DFT results

With r2SCAN+rVV10, we obtain for LiFeSe2 (P-42m) a volume of the conventional unit cell of 197.9 Å³ and a number of atoms in the cell of 8.